First-principles data

1. MnCr2NbO8 [Cmmm, #65]: r2SCAN+U E above hull 37 meV per atom, ρ 5.19 g/cc
2. Ca3LaTi4O12 [Pm, #6]: r2SCAN+U shear modulus G 97.1 GPa, Young's modulus E 248 GPa, Poisson ratio 0.28, ρ 4.64 g/cc, bulk modulus under hydrostatic loading 188 GPa, universal anisotropy factor AU 0.01
3. LaCoN3 [P4mm], no spin: r²SCAN formation energy from the elements -0.07 eV/atom
4. perovskite YCrO3(100)/cubic LaAlO3(110) interface: r2SCAN+rVV10 with HSE06 band edges valence band offset of YCrO3 with respect to LaAlO3 0.703 eV, conduction band offset of YCrO3 with respect to LaAlO3 0.267 eV